First-principles data

AcBi [Fm-3m], temperature: 300, mass of: Bi, mass: 74.9 / Boltzmann equation in r²SCAN, with Bi's mass set to 74.9 (remark: without scattering by electrons; metallic, and in good metals electrons carry most of the heat; the lattice part leaves out scattering by electrons, so may be too high) / mean lattice thermal conductivity at 300 K by the Boltzmann equation in r2SCAN, with one element's mass changed 9.03 W/(m K) / lattice thermal conductivity in its best direction at 300 K by the Boltzmann equation in r2SCAN, with one element's mass changed 9.03 W/(m K) / lattice thermal conductivity in its worst direction at 300 K by the Boltzmann equation in r2SCAN, with one element's mass changed 9.03 W/(m K) / mean lattice thermal conductivity with one isotope of each element at 300 K by the Boltzmann equation in r2SCAN, with one element's mass changed 9.03 W/(m K) / lattice thermal conductivity along a at 300 K by the Boltzmann equation in r2SCAN, with one element's mass changed 9.03 W/(m K) / lattice thermal conductivity along b at 300 K by the Boltzmann equation in r2SCAN, with one element's mass changed 9.03 W/(m K)
GeNa4O4 [P-1], temperature: 300, grain: 20, mass of: Na, mass: 133.0 / Boltzmann equation in r²SCAN, with Na's mass set to 133 / mean lattice thermal conductivity at 300 K by the Boltzmann equation in r2SCAN, with one element's mass changed 2.03 W/(m K) / lattice thermal conductivity in its best direction at 300 K by the Boltzmann equation in r2SCAN, with one element's mass changed 2.20 W/(m K) / lattice thermal conductivity in its worst direction at 300 K by the Boltzmann equation in r2SCAN, with one element's mass changed 1.87 W/(m K) / ratio of the best direction's lattice thermal conductivity to the worst's at 300 K by the Boltzmann equation in r2SCAN, with one element's mass changed 1.18 / mean lattice thermal conductivity with one isotope of each element at 300 K by the Boltzmann equation in r2SCAN, with one element's mass changed 2.03 W/(m K) / mean width of the phonons, as a share of their frequency, at 300 K by the Boltzmann equation in r2SCAN, with one element's mass changed 3.71 %
S2Si [Fd-3m], temperature: 300, mass of: Si, mass: 72.6 / Boltzmann equation in r²SCAN, with Si's mass set to 72.6 / mean lattice thermal conductivity at 300 K by the Boltzmann equation in r2SCAN, with one element's mass changed 9.38 W/(m K) / lattice thermal conductivity in its best direction at 300 K by the Boltzmann equation in r2SCAN, with one element's mass changed 9.38 W/(m K) / lattice thermal conductivity in its worst direction at 300 K by the Boltzmann equation in r2SCAN, with one element's mass changed 9.38 W/(m K) / ratio of the best direction's lattice thermal conductivity to the worst's at 300 K by the Boltzmann equation in r2SCAN, with one element's mass changed 1.00 / mean lattice thermal conductivity with one isotope of each element at 300 K by the Boltzmann equation in r2SCAN, with one element's mass changed 9.49 W/(m K) / mean width of the phonons, as a share of their frequency, at 300 K by the Boltzmann equation in r2SCAN, with one element's mass changed 1.35 %
Be3O4Sr [P-62c], temperature: 300, mass of: Sr, mass: 16.0 / Boltzmann equation in r²SCAN, with Sr's mass set to 16 / mean lattice thermal conductivity at 300 K by the Boltzmann equation in r2SCAN, with one element's mass changed 11.82 W/(m K) / lattice thermal conductivity in its best direction at 300 K by the Boltzmann equation in r2SCAN, with one element's mass changed 12.06 W/(m K) / lattice thermal conductivity in its worst direction at 300 K by the Boltzmann equation in r2SCAN, with one element's mass changed 11.35 W/(m K) / ratio of the best direction's lattice thermal conductivity to the worst's at 300 K by the Boltzmann equation in r2SCAN, with one element's mass changed 1.06 / mean lattice thermal conductivity with one isotope of each element at 300 K by the Boltzmann equation in r2SCAN, with one element's mass changed 11.85 W/(m K) / mean width of the phonons, as a share of their frequency, at 300 K by the Boltzmann equation in r2SCAN, with one element's mass changed 1.80 %